Q: What does LAK give for InAl$_{3}$P$_{3}$As in P3m1?
A: The cell volume per atom is 22.9 Å³ per atom.

Q: What does r2SCAN+rVV10 give for a MgAg$_{2}$GeS$_{4}$(100) slab in I-4 (film thickness 14.1 Å)?
A: The surface energy is 0.77 J/m^2.

Q: What does r2SCAN with HSE06 band edges give for Ta on Ag's site in AgTaS3 in Cmcm (remark: further charges may be stable)?
A: The ε(+/2+) − E$_{v}$ is 0.06 eV and the E$_{c}$ − ε(+/2+) is 0.33 eV.

Task: estimate the r²SCAN result for the (10-10) surface of Fe6InSn in P-6m2.
Answer: surface energy 1.26 J/m^2